| Crystal | Method | Valence band discontinuity ΔE$_v$ (positive if higher in LiI) [eV] | Conduction band discontinuity ΔE$_c$ (positive if higher in LiI) [eV] |
|---|---|---|---|
| Fm$\bar{3}$m LiI (100) on top of F$\bar{4}$3m InP (100) | r²SCAN+rVV10 with HSE06 band edges | -1.06 | 2.52 |